Computed values

Calculations on GaIn2Na3O6 [P-31m, #162] with evGW0@r2SCAN yield a calculated E_g of 4.2 eV.
With r2SCAN+rVV10, we obtain for C20H17ClN2O4 [P1, #1] a compression modulus of 15 GPa.
With r²SCAN, we obtain for silver metaborate [Cc, #9] (remark: without LO-TO splitting) an ω_max(Γ) of 1388 cm⁻¹.
Calculations on Ag3VS4 [C2/c] with r²SCAN yield a non-SOC r2SCAN band gap of 0.63 eV.
Calculations on As2Te5 [C2/m, #12] (temperature: 600 K) with r2SCAN+rVV10 (remark: metallic, and in good metals electrons carry most of the heat; the lattice part leaves out scattering by electrons, so may be too high) yield a lattice contribution to the thermal conductivity of 0.70 W/m·K, a lattice thermal conductivity κ_pure of isotopically pure material of 0.70 W/m·K, a polycrystalline lattice thermal conductivity (100 nm grain size) of 0.63 W/m·K, a lattice thermal diffusivity of 0.53 mm²/s, a C_V/V of 1.32 MJ/(m³ K) and an anharmonic linewidth/frequency (heat-capacity-weighted, %) of 5.9.
Calculations on a (100)-oriented Ga7InAs8 surface [F-43m, #216] (terminated by a half-occupied layer of Ga, with 4 As beneath, from the bulk band edges) with HSE yield an E_vac − E_VBM of 5.0 eV.
With r²SCAN, we obtain for MnFe [Cm] a mean Mn Bader volume of 12.4 Å^3 and a mean Fe Bader volume of 12.9 Å^3.
With r²SCAN, we obtain for V6MnGa [P4/mmm] a net magnetization of 0.2 μB/atom.
Calculations on NiCaSi4O10 [P2, #3] with r2SCAN+U yield a cell volume per atom of 13 Å³/atom.
Calculations on a (130)-oriented Ni7Mg2 surface [C2/m, #12] with r²SCAN yield a work function φ of 4.3 eV.
With r²SCAN, we obtain for Al8Fe4Mg [I4/mmm, #139] a Fe 3d projected DOS at the Fermi level (states/eV per Fe atom) of 0.78 and an Al 3p projected DOS at the Fermi level (states/eV per Al atom) of 0.21.
With r²SCAN, we obtain for Ga4InCu3Ca2 [P-4m2, #115] a rigidity modulus of 33.0 GPa, a modulus of elasticity of 86.2 GPa, a ν of 0.31, a calculated density of 5.92 g/cc, a bulk modulus −V(∂P/∂V) of 73.5 GPa and an elastic anisotropy index Aᵁ of 0.33.
With r²SCAN, we obtain for SrAg2SnS4 [I222] a max. EO coefficient r_ij of 3.47 pm/V, a maximum electro-optic figure of merit n³r of 52.6 pm/V and a maximum electro-optic figure of merit n³r/ε (ε along the field) of 3.77 pm/V.
Calculations on CuRbF6 [R-3, #148] with GGA-PBEsol (remark: doubtful) yield a static dielectric constant ε_0 of 6.
Calculations on electrons in Pd3P2Se6S2 [P-3m1] with r2SCAN + spin-orbit coupling yield a (S²σ/τ)_max at room temperature of 13 ×10¹⁰ W/(m K² s), a (S²σ/τ)_max at T = 600 K of 28 ×10¹⁰ W/(m K² s) and a (S²σ/τ)_max at T = 900 K of 39 ×10¹⁰ W/(m K² s).
With r²SCAN, we obtain for Ta5Ga6 [Cmmm] (at 10 GPa) a largest Ga–ligand distance in the first coordination shell of 2.868 Å and a ΔV/V_0 of -5.162 %.